Computed values

1. Zn2Y (BaZnFe₆O₁₁): r2SCAN+U me* 2.60 m0